Calculated properties

| Formula | Symmetry | System | Method | Cubic forces at classical thermal displacements percent of harmonic | Four phonon percent of heat carrying phonons scattering | Tunnelling percent of conductivity |
|---|---|---|---|---|---|---|
| Ca5TaN5 | Pbcm | at 300 K | DFT (r2SCAN) | 14 | 5 | 14 |
| CoS | C2/m | at 300 K | r²SCAN+rVV10 | 23 | 7 | 1 |